{"formula": "Ti2CO", "sg": "No. 187", "xc": "PBE", "unit cell volume (Z = 1) [Å³]": 41.89}